DFT results

[r²SCAN] Ba2MnTiO6 (R-3m): total spin moment = 0.00 μB per formula unit
[r²SCAN+U] CrGeAsO6 (P4_2nm): magnetic moment = 0.00 μB/formula unit
[r²SCAN] TiCoPdAl (F-43m): magnetic moment = 0.00 μB per formula unit
[r²SCAN+rVV10] YAlC (Cmcm): total magnetization per formula unit = 0.00 Bohr magnetons
[r²SCAN+rVV10] Pb27CuSn8Te36 (Pm): total magnetic moment = 0.00 μB/formula unit
[r²SCAN] Ge3Si (P3m1): total magnetic moment = 0.00 μB/formula unit
[r²SCAN] Zr3Fe4Si4 (Immm): total spin moment = 0.00 μB per formula unit
[WC] Cu3Au-type Pt3Mn: magnetic moment = 4.25 μB/formula unit